DFT results

Nb3TeI6Br in P3m1 / r²SCAN+rVV10 / field gradient Vzz (Br) -13.9 ×10²¹ V/m² / field gradient's asymmetry (Br) 0.00 / quadrupole coupling size (Br) 103 MHz / highest NQR line (Br) 51.7 MHz
ScTaPt4 in C2/m, #12 / DFT (r2SCAN) / field gradient Vzz (Sc) 4.22 ×10²¹ V/m² / field gradient's asymmetry (Sc) 0.27 / quadrupole coupling size (Sc) 22.5 MHz / highest NQR line (Sc) 4.78 MHz
Cu4PdS4 in I-42m / DFT (r2SCAN) / field gradient Vzz (S) 5.22 ×10²¹ V/m² / field gradient's asymmetry (S) 0.35 / quadrupole coupling size (S) 8.76 MHz / highest NQR line (S) 4.47 MHz
ZrSbSe4 in C2/m, #12 / r²SCAN+rVV10 / field gradient Vzz (Zr) -0.53 ×10²¹ V/m² / field gradient's asymmetry (Zr) 0.18 / quadrupole coupling size (Zr) 2.28 MHz / highest NQR line (Zr) 0.678 MHz / field gradient Vzz (Sb) 4.36 ×10²¹ V/m² / field gradient's asymmetry (Sb) 0.21
silver zinc phosphate in P2_1/c, #14 / DFT (r2SCAN) / field gradient Vzz (P) -0.45 ×10²¹ V/m² / field gradient's asymmetry (P) 0.35
Ti3NiGa2 in P4/mmm, #123 / DFT (r2SCAN) / field gradient Vzz (Ni) -5.47 ×10²¹ V/m² / field gradient's asymmetry (Ni) 0.00 / quadrupole coupling size (Ni) 21.4 MHz / highest NQR line (Ni) 10.7 MHz / field gradient Vzz (Ga) -8.42 ×10²¹ V/m² / field gradient's asymmetry (Ga) 0.00
Y2Au2Sn in P4/mbm, #127 / DFT (r2SCAN) / field gradient Vzz (Y) -6.10 ×10²¹ V/m² / field gradient's asymmetry (Y) 0.85 / field gradient Vzz (Sn) 3.53 ×10²¹ V/m² / field gradient's asymmetry (Sn) 0.00
SrCu4AsP2 in P4/mmm / DFT (r2SCAN) / field gradient Vzz (Sr) -0.26 ×10²¹ V/m² / field gradient's asymmetry (Sr) 0.00 / quadrupole coupling size (Sr) 1.95 MHz / highest NQR line (Sr) 0.325 MHz / field gradient Vzz (Cu) -0.43 ×10²¹ V/m² / field gradient's asymmetry (Cu) 0.34
YCoP in P6_3/mmc, #194 / DFT (r2SCAN) / field gradient Vzz (Y) -2.22 ×10²¹ V/m² / field gradient's asymmetry (Y) 0.00 / field gradient Vzz (Co) 1.44 ×10²¹ V/m² / field gradient's asymmetry (Co) 0.00 / quadrupole coupling size (Co) 14.7 MHz / highest NQR line (Co) 3.14 MHz
LaAgSb2 in P4/nmm, #129 / r²SCAN+rVV10 / field gradient Vzz (La) 3.55 ×10²¹ V/m² / field gradient's asymmetry (La) 0.00 / quadrupole coupling size (La) 17.7 MHz / highest NQR line (La) 3.79 MHz / field gradient Vzz (Ag) -0.65 ×10²¹ V/m² / field gradient's asymmetry (Ag) 0.00
RhPd8Au2 in C2/m, #12 / DFT (r2SCAN) / field gradient Vzz (Rh) -1.61 ×10²¹ V/m² / field gradient's asymmetry (Rh) 0.93
Y2ScNiCu2Al3 in Amm2, #38 / DFT (r2SCAN) / field gradient Vzz (Y) 1.66 ×10²¹ V/m² / field gradient's asymmetry (Y) 0.40 / field gradient Vzz (Sc) -0.80 ×10²¹ V/m² / field gradient's asymmetry (Sc) 0.64 / quadrupole coupling size (Sc) 4.27 MHz / highest NQR line (Sc) 0.875 MHz
Cu8ZnGe2 in Immm, #71 / DFT (r2SCAN) / field gradient Vzz (Zn) -1.83 ×10²¹ V/m² / field gradient's asymmetry (Zn) 0.05 / quadrupole coupling size (Zn) 5.41 MHz / highest NQR line (Zn) 1.62 MHz / field gradient Vzz (Ge) 3.81 ×10²¹ V/m² / field gradient's asymmetry (Ge) 0.70
YZrGe in P4/nmm, #129 / DFT (r2SCAN) / field gradient Vzz (Y) -4.41 ×10²¹ V/m² / field gradient's asymmetry (Y) 0.00 / field gradient Vzz (Zr) -2.42 ×10²¹ V/m² / field gradient's asymmetry (Zr) 0.00 / quadrupole coupling size (Zr) 10.3 MHz / highest NQR line (Zr) 3.08 MHz
Ba2AlRuO6 in Fm-3m, #225 / DFT (r2SCAN) / field gradient Vzz (O) 9.39 ×10²¹ V/m² / field gradient's asymmetry (O) 0.02 / quadrupole coupling size (O) 5.81 MHz / highest NQR line (O) 1.74 MHz
TaNbPt2 in Cmmm, #65 / DFT (r2SCAN) / field gradient Vzz (Nb) -1.15 ×10²¹ V/m²
CsK2BiI6 in R3, #146 / r²SCAN+rVV10 / field gradient Vzz (Cs) 3.69 ×10²¹ V/m² / field gradient's asymmetry (Cs) 0.00 / quadrupole coupling size (Cs) 0.306 MHz / highest NQR line (Cs) 0.066 MHz / field gradient Vzz (Bi) -1.20 ×10²¹ V/m² / field gradient's asymmetry (Bi) 0.00
Rb2NiBr2Cl4 in I4/mmm / r²SCAN+U+rVV10 / field gradient Vzz (Cl) 26.0 ×10²¹ V/m² / field gradient's asymmetry (Cl) 0.01 / quadrupole coupling size (Cl) 51.3 MHz / highest NQR line (Cl) 25.7 MHz
TlSb3F18 in P-3 / r²SCAN+rVV10 / field gradient Vzz (Tl) -9.51 ×10²¹ V/m² / field gradient's asymmetry (Tl) 0.00 / field gradient Vzz (Sb) 5.13 ×10²¹ V/m² / field gradient's asymmetry (Sb) 0.94 / quadrupole coupling size (Sb) 67.3 MHz / highest NQR line (Sb) 18.0 MHz
Ca2LaSbO6 in R-3, #148 / DFT (r2SCAN) / field gradient Vzz (O) 7.12 ×10²¹ V/m² / field gradient's asymmetry (O) 0.32 / quadrupole coupling size (O) 4.40 MHz / highest NQR line (O) 1.30 MHz
AgMgI3 in P-31m, #162 / r²SCAN+rVV10 / field gradient Vzz (I) -15.5 ×10²¹ V/m² / field gradient's asymmetry (I) 0.96 / quadrupole coupling size (I) 257 MHz / highest NQR line (I) 68.5 MHz
Pd3As2S8 in P-3m1, #164 / r²SCAN+rVV10 / field gradient Vzz (As) -12.2 ×10²¹ V/m² / field gradient's asymmetry (As) 0.00 / quadrupole coupling size (As) 92.0 MHz / highest NQR line (As) 46.0 MHz
CuP3O9 in P212121 / DFT (r2SCAN) / field gradient Vzz (Cu) 2.58 ×10²¹ V/m² / field gradient's asymmetry (Cu) 0.53 / quadrupole coupling size (Cu) 13.7 MHz / highest NQR line (Cu) 7.19 MHz
CsRb4CuP2 in P6_3/mmc, #194 / r²SCAN+rVV10 / field gradient Vzz (Cs) 6.12 ×10²¹ V/m² / field gradient's asymmetry (Cs) 0.00 / quadrupole coupling size (Cs) 0.507 MHz / highest NQR line (Cs) 0.109 MHz / field gradient Vzz (Cu) -11.0 ×10²¹ V/m² / field gradient's asymmetry (Cu) 0.00